{"compound": "Mn7O22Sr8", "space_group": "Cmce", "method": "r2SCAN+U", "net moment m per formula unit [Bohr magnetons]": 0.00}
{"compound": "FeSe3U", "space_group": "Cmcm", "method": "EV93", "remark": "other calculations of this phase find no net moment", "net moment m per formula unit [Bohr magnetons]": 4.06}
{"compound": "HgTiO3", "space_group": "R-3c", "method": "r2SCANh", "net moment m per formula unit [Bohr magnetons]": 0.00}
{"compound": "ReS4Zr", "space_group": "P-6m2", "method": "r2SCAN+rVV10", "net moment m per formula unit [Bohr magnetons]": 0.12}